Simulation summary

CrNi2Pd6 (Fmmm)
functional: DFT-r2SCAN
energy above hull: 22 meV/atom
cohesive energy: 4.21 eV/atom
states at Fermi level: 0.92 per eV per atom
unenhanced Sommerfeld coefficient: 19.53 mJ/(mol K²)
density: 10.71 g/cm³

CuMgCoF6 (C2/c)
functional: r2SCAN+U
vibrational entropy (50 K): 10.8 J/(mol K)
vibrational entropy (100 K): 45.9 J/(mol K)
vibrational entropy (200 K): 129.6 J/(mol K)
vibrational entropy (298 K): 198.9 J/(mol K)
vibrational entropy (600 K): 342.0 J/(mol K)
vibrational entropy (1000 K): 452.7 J/(mol K)

Rh2Al2Ge (P-3m1)
functional: PBEsol+DMFT
electronic heat capacity coefficient γ: 4.735 mJ/(mol K²)

Cr3CP (Cmcm)
functional: DFT-r2SCAN
energy above hull: 9 meV/atom
cohesive energy: 4.53 eV/atom
states at Fermi level: 0.23 per eV per atom
unenhanced Sommerfeld coefficient: 2.75 mJ/(mol K²)
density: 5.86 g/cm³

tetragonal YRh2GaGe (P4/nmm, #129)
functional: PBEsol+DMFT
electronic heat capacity coefficient γ: 7.490 mJ/(mol K²)

tetragonal Pt2RhIn (P4/mmm, #123)
functional: DFT-r2SCAN
energy above hull: 22 meV/atom
cohesive energy: 5.17 eV/atom
states at Fermi level: 0.84 per eV per atom
unenhanced Sommerfeld coefficient: 7.92 mJ/(mol K²)
density: 15.96 g/cm³
formation energy with spin-orbit coupling: -0.346 eV/atom

orthorhombic GaAlAsSb (Pmm2, #25)
functional: DFT-r2SCAN
lowest optical phonon at the zone centre (negative if imaginary): 73.28 cm⁻¹
mean linear thermal expansion coefficient at 300 K: 5.596 10⁻⁶/K
mean Grüneisen parameter at 300 K: 0.717
heat capacity at constant pressure at 300 K: 92.16 J/(mol K)
entropy at 298.15 K: 129.76 J/(mol K)

orthorhombic EuPd2Ge (Pnma, #62)
functional: DFT-r2SCAN
energy above hull: 0.0 meV/atom
cohesive energy: 4.36 eV/atom
states at Fermi level: 0.92 per eV per atom
unenhanced Sommerfeld coefficient: 8.72 mJ/(mol K²)
density: 9.42 g/cm³

cubic Pd13Te3 (Fd-3m, #227)
functional: DFT-r2SCAN
isochoric heat capacity (50 K): 187 J/(mol K)
isochoric heat capacity (100 K): 314 J/(mol K)
isochoric heat capacity (200 K): 374 J/(mol K)
isochoric heat capacity (298 K): 387 J/(mol K)
isochoric heat capacity (600 K): 397 J/(mol K)
isochoric heat capacity (1000 K): 398 J/(mol K)

hexagonal Zr3Pt2RuZn3 (P-62m, #189)
functional: PBEsol+DMFT
electronic heat capacity coefficient γ: 16.380 mJ/(mol K²)

SrNi4As2 (Cmmm)
functional: DFT-r2SCAN
energy above hull: 80 meV/atom
cohesive energy: 4.20 eV/atom
states at Fermi level: 0.90 per eV per atom
unenhanced Sommerfeld coefficient: 14.84 mJ/(mol K²)
density: 6.98 g/cm³

monoclinic NbIr (P2_1/m, #11), (001) surface plane, 4.9 Å thick layer
functional: PBEsol+DMFT
electronic heat capacity coefficient γ: 3.572 mJ/(mol K²)

orthorhombic BaPr3Cu4 (Pmmm, #47), element: Ba
functional: a learned potential, harmonic, on a structure that the potential relaxed and DFT didn't
ratio of the lowest phonon gap's upper edge to its lower (1 if there is no gap) by a learned potential: 1.07
zero-point energy by a learned potential: 19.2 meV per atom
vibrational entropy at 298 K by a learned potential: 365.6 J/(mol K)
mean frequency of Ba's vibrations by a learned potential: 58 cm⁻¹
root-mean-square displacement of Ba along one axis at 298 K by a learned potential: 0.159 Å

hexagonal Y3CrAl3Sn2 (P-62m, #189)
functional: DFT-r2SCAN
energy above hull: 55 meV/atom
cohesive energy: 4.25 eV/atom
states at Fermi level: 0.24 per eV per atom
unenhanced Sommerfeld coefficient: 5.04 mJ/(mol K²)
density: 5.28 g/cm³
formation energy with spin-orbit coupling: -0.571 eV/atom

amorphous ZnSnO3
functional: r2SCAN+rVV10
remark: a learned potential made the glass
vibrational entropy at 300 K: 2.55 k_B per atom
zero-point energy: 64.0 meV/atom

tetragonal Lu2Pd2PBiO2 (P4mm, #99), using the La2Pd2PBiO2 cell parameters
functional: PBEsol+DMFT
electronic heat capacity coefficient γ: 13.960 mJ/(mol K²)